Simulation summary

Co2Ca3O5Br2 [No. 139] was studied in r2SCAN+rVV10, where its total spin moment per formula unit equals 0.00 μB.